First-principles data

According to r²SCAN+rVV10 with HSE06 band edges, P63/mcm Zr5Ge3(10-10) on P63/mmc ScAl3C3(0001) (remark: this method failed a lab check: a barrier's change between two metals on one substrate) has a barrier height Φ_Bn of 0.165 eV and a barrier height Φ_Bp of 0.565 eV.
At the PBEsol level, monoclinic ordered Ga₀.₅Al₀.₅As₀.₇₅Sb₀.₂₅ (C2) (-3% biaxial strain in the (001) plane, other dimensions held) shows a lowest optical-branch frequency at the BZ center (negative for an imaginary mode) of 61.33 1/cm.
According to r²SCAN+rVV10, PbFCl-type calcium hydride bromide (at 300 K) has a median group velocity v_g of the heat carriers in the direction of maximum thermal conductivity of 2.0 km/s and a median τ of heat-carrying phonons along the κ_max direction of 6.6 ps.
According to r2SCAN, orthorhombic MnCuAs (copper manganese arsenide) (Pnma) has a shear modulus G of 36.5 GPa, a modulus of elasticity of 96.9 GPa, a transverse contraction ratio of 0.33, a crystallographic density D_x of 7.06 g cm⁻³, a modulus of hydrostatic compression of 93.3 GPa and a universal elastic anisotropy (A_U) of 0.50.
According to r2SCAN, tetragonal tantalum (P4̄2₁m) (at 600 K) (remark: metallic, and in good metals electrons carry most of the heat; by r2SCAN, their part is 3.7 W/(m K) at 300 K; the lattice part leaves out scattering by electrons, so may be too high) has a lattice thermal conductivity of 4.1 W/m-K, an isotopically pure lattice thermal conductivity of 4.1 W/m-K, a lattice thermal conductivity κ_L for 100 nm grains of 3.2 W/m-K, a lattice thermal diffusivity of 1.9 mm²/s, a constant-volume volumetric heat capacity ρc_v of 2.23 MJ/(m³ K) and a heat-capacity-weighted anharmonic linewidth-to-frequency ratio in percent of 0.79.
According to r2SCAN, tetragonal BFeLaN (P4/nmm) has a mean net atomic charge of La from Bader analysis of 1.72 e, a mean net atomic charge of Fe from Bader analysis of 0.12 e, a mean net atomic charge of B from Bader analysis of 0.20 e and a mean net atomic charge of N from Bader analysis of -2.05 e.
At the r2SCAN level, HoAu4 (I4/m) shows a ρλ along the worst axis of 17.7 ×10⁻¹⁶ Ω m².
At the r²SCAN+U level, orthorhombic Cs₅Fe₃O₆ (P2₁2₁2₁) shows an opposite-spin valence band edge below the VBM of 0.07 eV and an opposite-spin conduction band edge above the CBM of 0.29 eV.